Q: What does r2SCAN meta-GGA give for Pd3Bi (Pmmn, #59)?
A: The Im ε_inter at ħω = 3 eV is 13 and the Im ε_inter at ħω = 5 eV is 6.5.